Calculated properties

DFT-r2SCAN run on In₄Sn [C2/m] finished: indium 5s density of states at the Fermi energy per eV per indium atom = 0.13, indium 5p density of states at the Fermi energy per eV per indium atom = 0.27, tin 5s density of states at the Fermi energy per eV per tin atom = 0.071, tin 5p density of states at the Fermi energy per eV per tin atom = 0.45
DFT-r2SCAN run on Fe₃RuOs₄ [Amm2] finished: calculated E_gap = 0.00 eV
r2SCAN+rVV10 run on RuAl (110) on WB (112) finished: separation work = 4.66 J/m^2, adhesion energy W_ad (capped at twice the metal's surface energy) = 4.66 J/m^2, equilibrium wetting angle θ_eq = 43 degrees, equilibrium interfacial distance d_0 = 1.73 Å
DFT-r2SCAN run on Sr₂Pd₄ZnSi₃ [P4̄m2] finished: elastic modulus c11 = 155 GPa, elastic modulus c12 = 60.0 GPa, elastic modulus c13 = 89.0 GPa, elastic modulus c33 = 133 GPa, elastic modulus c44 = 44.4 GPa, elastic modulus c66 = 19.0 GPa